Simulation summary

Task: estimate the r2SCAN with HSE06 band edges result for Zn vacancy in Zn3BeO4 (space group Pmn21) (site 2a at 0 0.15 0).
Answer: no. of unpaired e⁻ (charge +2) 2, no. of unpaired e⁻ (charge -1) 1 and no. of unpaired e⁻ (charge -2) 0.00

Task: estimate the r2SCAN with HSE06 band edges result for N on O's site in Sr2Zn2O2SeS (space group P3m1) (site 1c at 2/3 1/3 0.43).
Answer: no. of unpaired e⁻ (charge +1) 2, no. of unpaired e⁻ (charge 0) 1 and no. of unpaired e⁻ (charge -1) 0.00

Task: estimate the r2SCAN+rVV10 with HSE06 band edges result for a sulfur-on-molybdenum antisite in trigonal Mo2Se3S (space group P3m1, no. 156) (at (0, 0, 0), Wyckoff 1a) (remark: further charges may be stable).
Answer: no. of unpaired e⁻ (charge 0) 0.00 and no. of unpaired e⁻ (charge -1) 1

Task: estimate the r2SCAN with HSE06 band edges result for zirconium-site niobium in monoclinic K2ZrGe2O7 (space group C2/c, no. 15).
Answer: no. of unpaired e⁻ (charge +1) 0.00, no. of unpaired e⁻ (charge 0) 1, no. of unpaired e⁻ (charge -1) 0.00 and no. of unpaired e⁻ (charge -3) 0.00

Task: estimate the r2SCAN with HSE06 band edges result for barium-site potassium in rhombohedral Ba2CaC6O6N6 (space group R-3, no. 148) (remark: further charges may be stable).
Answer: no. of unpaired e⁻ (charge 0) 1 and no. of unpaired e⁻ (charge -1) 0.00

Q: What does r2SCAN with HSE06 band edges give for calcium-site lithium in monoclinic CaH2P2O7 (space group C2/c, no. 15) (remark: further charges may be stable)?
A: The no. of unpaired e⁻ (charge 0) is 1 and the no. of unpaired e⁻ (charge -1) is 0.00.

Q: What does r2SCAN with HSE06 band edges give for magnesium-site lithium in monoclinic MgGeN2 (space group Cm, no. 8) (at (0.25, 0, 0.75), Wyckoff 2a) (remark: further charges may be stable)?
A: The no. of unpaired e⁻ (charge 0) is 1 and the no. of unpaired e⁻ (charge -1) is 0.00.

Q: What does r2SCAN with HSE06 band edges give for titanium-site vanadium in monoclinic TiAs2O7 (space group C2/c, no. 15)?
A: The no. of unpaired e⁻ (charge +1) is 0.00, the no. of unpaired e⁻ (charge 0) is 1, the no. of unpaired e⁻ (charge -1) is 2 and the no. of unpaired e⁻ (charge -3) is 0.00.

Task: estimate the r2SCAN with HSE06 band edges result for Cr on Sn's site in Sr2SnO4 (space group Cmce).
Answer: no. of unpaired e⁻ (charge +2) 0.00, no. of unpaired e⁻ (charge +1) 1, no. of unpaired e⁻ (charge 0) 2 and no. of unpaired e⁻ (charge -1) 3

Q: What does r2SCAN with HSE06 band edges give for a germanium monovacancy in orthorhombic Mg2GeSiN4 (space group Pmn21, no. 31)?
A: The no. of unpaired e⁻ (charge +4) is 0.00, the no. of unpaired e⁻ (charge +3) is 1, the no. of unpaired e⁻ (charge +2) is 0.00, the no. of unpaired e⁻ (charge +1) is 1, the no. of unpaired e⁻ (charge 0) is 0.00 and the no. of unpaired e⁻ (charge -1) is 3.

Q: What does r2SCAN with HSE06 band edges give for Cd on Si's site in beta-Si3N4 (space group P63/m)?
A: The no. of unpaired e⁻ (charge 0) is 2, the no. of unpaired e⁻ (charge -1) is 1 and the no. of unpaired e⁻ (charge -2) is 0.00.

Task: estimate the r2SCAN with HSE06 band edges result for arsenic-site silicon in NASICON-type NaHf2(AsO4)3 (remark: further charges may be stable).
Answer: no. of unpaired e⁻ (charge 0) 1 and no. of unpaired e⁻ (charge -1) 0.00

Task: estimate the r2SCAN with HSE06 band edges result for oxygen-site nitrogen in monoclinic Li2O2 (space group C2/m, no. 12).
Answer: no. of unpaired e⁻ (charge +1) 0.00, no. of unpaired e⁻ (charge 0) 1 and no. of unpaired e⁻ (charge -1) 0.00

Q: What does r2SCAN with HSE06 band edges give for As on Si's site in KSi2P3 (space group C2/c) (site 8f at 0.22 0.44 0.63)?
A: The no. of unpaired e⁻ (charge +1) is 0.00 and the no. of unpaired e⁻ (charge 0) is 1.

Q: What does r2SCAN with HSE06 band edges give for magnesium-site lithium in Mg3Al2Si3O12 garnet (remark: further charges may be stable)?
A: The no. of unpaired e⁻ (charge 0) is 1 and the no. of unpaired e⁻ (charge -1) is 0.00.

Q: What does r2SCAN with HSE06 band edges give for Sn vacancy in kesterite Cu2ZnSnSe4 (space group I-4)?
A: The no. of unpaired e⁻ (charge -2) is 2 and the no. of unpaired e⁻ (charge -3) is 1.